Computed values

Within hybrid DFT (HSE06), CuSbF6 (Fm-3m) is found to have a computed band gap of 0.48 eV.
Cl6HfHg (R-3, no. 148) (uniaxially strained by +1.5% along [0001]) was studied in HISS, where its computed band gap equals 3.96 eV.